First-principles data

formula	space group	system	method	remark	total magnetic moment per atom [μB/atom]
Sc3Co6Si2	#229	-	r²SCAN	-	0.60
Ta2NiRhBe2	#63	-	r²SCAN	-	0.00
Zr3Co2Zn9	#71	-	r²SCAN	-	0.15
Ba6IrPt2Au	#146	-	r²SCAN	-	0.04
CrFe2Ir	#139	-	r²SCAN	-	0.73
Ba8Ca	#139	-	r²SCAN	-	0.02
VMo2S5Se	#156	-	HISS	-	0.11
Mn4Al3	#12	-	r²SCAN	-	0.00
Hf2Co2In	#127	-	r²SCAN	-	0.00
CuZnCoFeS4	#4	-	r²SCAN+rVV10	-	0.00
Cr2PdTe6	#162	at 2 GPa	LDA	-	0.55
Mn2ZrWO8 (010)	#65	7.0 Å film	HSE06	not the ground state	0.67
CmCo2	Fd-3m	-	GGA-PBEsol	not the ground state	2.67
Hg2GeBi4	#166	-	r²SCAN+rVV10	-	0.00
VFeNiGa	#119	-	r²SCAN	-	0.00
FrTiTe2	C2/c	-	r²SCAN+rVV10	-	0.25